Simulation summary

Ge₅S₂Se₂Te (space group #12)
functional: PBEsol
cell volume: 429.2 Å³
number of atoms in the cell: 20

Ti2ZrVGe2 (space group P-4m2)
functional: PBEsol
unit-cell volume: 97.94 Å³
number of formula units Z: 1